Calculated properties

[r²SCAN] CuAl₂Se₄ [I4̄2m, #121]: average Bader charge of Cu = 0.50 e, average Bader charge of Al = 2.21 e, average Bader charge of Se = -1.23 e
[r2SCAN+SOC] K₃Sr₃AlP₄ [P6₃mc, #186]: SOC-induced valence-band spin splitting = 0.00 meV, linear-in-k valence-band spin-splitting parameter = 0.06 eV Å, SOC-induced conduction-band spin splitting = 0.00 meV
[r²SCAN] Sr₃Rh₄Ge₄ [I4̄3m, #217]: elastic shear modulus = 43.8 GPa, tensile modulus = 115 GPa, Poisson's coefficient ν = 0.31, crystallographic density D_x = 7.00 g/cm3, K = 102 GPa, universal elastic anisotropy (A_U) = 0.08
[HSE06+SOC] Sr₂MgCrN₄ [Pmmn, #59], hole-type charge carriers: Seebeck coefficient at room temperature and a carrier concentration of 1e+18 cm⁻³ = 639 μV/K, Seebeck coefficient at room temperature and a carrier concentration of 1e+19 cm⁻³ = 442 μV/K, Seebeck coefficient at room temperature and a carrier concentration of 1e+20 cm⁻³ = 255 μV/K, Seebeck coefficient at room temperature and a carrier concentration of 1e+21 cm⁻³ = 99 μV/K
[r2SCAN+rVV10 with HSE06 band edges] Pnma YScO3(001) on P42/mnm SnO2(100): band offset VBM(film) − VBM(substrate) = -0.17 eV, band offset CBM(film) − CBM(substrate) = 3.28 eV
[r2SCAN+U] Fe₂GeO₅ [I4₁/amd, #141]: largest altermagnetic band splitting = 0.54 eV, average AM spin splitting = 0.098 eV, energy gain of the most stable altermagnetic configuration over the lowest non-altermagnetic one = 8.2 meV per magnetic atom
[r2SCAN's bands with HSE06's correction to the gap (with spin-orbit coupling)] half-Heusler ThPtSn, temperature: 600, carriers: holes, doping: 19: calculated band gap including spin-orbit coupling = 0.94 eV
[r2SCAN-L] ScTiRu [Pmmm, #47]: calculated VBM–CBM gap = 0.00 eV